Simulation summary

Formula  Space group  Method  Result
orthorhombic CaMg3O4  Pmmm  r²SCAN  band gap pressure coefficient 56.8 meV/GPa; calculated slope of E_g versus the natural logarithm of volume -8.43 eV; calculated a_V (lowest direct gap) -8.43 eV; bulk modulus under hydrostatic loading 149 GPa
monoclinic Ba2P7I  P2_1/m  r2SCAN+rVV10  band gap pressure coefficient -119 meV/GPa; calculated slope of E_g versus the natural logarithm of volume 3.88 eV; calculated a_V (lowest direct gap) 3.11 eV; bulk modulus under hydrostatic loading 32.7 GPa
monoclinic Ba3Sr2CaTe6  C2/m  r2SCAN+rVV10  band gap pressure coefficient -66.8 meV/GPa; calculated slope of E_g versus the natural logarithm of volume 2.34 eV; calculated a_V (lowest direct gap) 2.14 eV; bulk modulus under hydrostatic loading 35.0 GPa
Cd2(SO4)(OH)2  C2/c  r²SCAN  band gap pressure coefficient 37.5 meV/GPa; calculated slope of E_g versus the natural logarithm of volume -2.72 eV; calculated a_V (lowest direct gap) -2.85 eV; bulk modulus under hydrostatic loading 72.5 GPa
triclinic Ca2LaCu2GaO7  P1  r²SCAN  band gap pressure coefficient -5.4 meV/GPa; calculated slope of E_g versus the natural logarithm of volume 0.66 eV; calculated a_V (lowest direct gap) -0.51 eV; d(log moment)/d(log volume) 0.36; bulk modulus under hydrostatic loading 122 GPa
Cs2CdBr4  P21/c  r2SCAN+rVV10  band gap pressure coefficient -42.6 meV/GPa; calculated slope of E_g versus the natural logarithm of volume 0.55 eV; calculated a_V (lowest direct gap) 0.55 eV; bulk modulus under hydrostatic loading 12.9 GPa
rhombohedral Mg2SeBr2  R-3m  r2SCAN+rVV10  band gap pressure coefficient 19.8 meV/GPa; calculated slope of E_g versus the natural logarithm of volume -0.51 eV; calculated a_V (lowest direct gap) -2.52 eV; bulk modulus under hydrostatic loading 25.6 GPa
monoclinic Ag2GeS3  P2_1/c  r²SCAN  band gap pressure coefficient 43.2 meV/GPa; calculated slope of E_g versus the natural logarithm of volume -1.66 eV; bulk modulus under hydrostatic loading 38.6 GPa
monoclinic Ba2ZnF8  C2/m  r²SCAN  band gap pressure coefficient -10.1 meV/GPa; calculated slope of E_g versus the natural logarithm of volume 0.45 eV; calculated a_V (lowest direct gap) 0.32 eV; d(log moment)/d(log volume) -0.02; bulk modulus under hydrostatic loading 44.0 GPa
tetragonal aluminium sulfide  -  r²SCAN  band gap pressure coefficient -3.8 meV/GPa; calculated slope of E_g versus the natural logarithm of volume 0.30 eV; bulk modulus under hydrostatic loading 78.5 GPa
InGaF4  C2/c  r²SCAN  band gap pressure coefficient -145 meV/GPa; calculated slope of E_g versus the natural logarithm of volume 5.89 eV; calculated a_V (lowest direct gap) 5.89 eV; bulk modulus under hydrostatic loading 40.7 GPa
monoclinic Lu6Si4O17  P2/c  r²SCAN  band gap pressure coefficient 27.5 meV/GPa; calculated slope of E_g versus the natural logarithm of volume -3.58 eV; calculated a_V (lowest direct gap) -3.58 eV; bulk modulus under hydrostatic loading 130 GPa